Calculations on AlScN2 (space group R3m, #160) with GGA-PBEsol (remark: without LO-TO splitting) yield a highest phonon wavenumber at q = 0 (without LO–TO splitting) of 686 cm-1.